{"formula": "PrCrGe3", "sg": "P63/mmc", "xc": "r2SCAN", "phonon contribution to the Helmholtz free energy (T = 50 K) [meV/atom]": 28, "phonon contribution to the Helmholtz free energy (T = 100 K) [meV/atom]": 24, "phonon contribution to the Helmholtz free energy (T = 200 K) [meV/atom]": 3, "phonon contribution to the Helmholtz free energy (T = 298 K) [meV/atom]": -28, "phonon contribution to the Helmholtz free energy (T = 600 K) [meV/atom]": -168, "phonon contribution to the Helmholtz free energy (T = 1000 K) [meV/atom]": -414}
{"formula": "Cs₄KLiFe₂F₁₂", "sg": "#166", "xc": "r²SCAN+U", "phonon contribution to the Helmholtz free energy (T = 50 K) [meV/atom]": 39, "phonon contribution to the Helmholtz free energy (T = 100 K) [meV/atom]": 34, "phonon contribution to the Helmholtz free energy (T = 200 K) [meV/atom]": 15, "phonon contribution to the Helmholtz free energy (T = 298 K) [meV/atom]": -14, "phonon contribution to the Helmholtz free energy (T = 600 K) [meV/atom]": -145, "phonon contribution to the Helmholtz free energy (T = 1000 K) [meV/atom]": -377}